Calculated properties

ZrSn3S7Te (No. 156) | vdW-DF2 | mean density of states in a window of roughly ±0.4 eV centred on EF 0.189 states/eV per atom